DFT results

r2SCAN run on Sn3GeO5 (space group P2_1) finished: refractive index for light polarized at θ = 35° from z and φ = 180° from x = 2.308, refractive index nb (E ∥ b) = 2.343, refractive index for light polarized at θ = 55° from z and φ = 0° from x = 2.385
r2SCAN run on betaII-ZnLi2SiO4 finished: index of refraction for a-polarized light = 1.719, refractive index nb (E ∥ b) = 1.652, refractive index for light polarized along the c axis = 1.702